Cs1 Se2 Th1 [P6_3/mmc, No. 194]
functional: r²SCAN+rVV10
total DOS at the Fermi energy calculated with SOC: 0.67 per eV per atom

As1 Bi1 S1 Sn1 [Pmm2, No. 25]
functional: r²SCAN+rVV10
total DOS at the Fermi energy calculated with SOC: 0.09 per eV per atom

Li2 Sb1 Se3 [C2/m, No. 12]
functional: r2SCAN meta-GGA
total DOS at the Fermi energy calculated with SOC: 0.28 per eV per atom

LaNiCuGaSn [P4/nmm]
functional: r2SCAN meta-GGA
total DOS at the Fermi energy calculated with SOC: 0.49 per eV per atom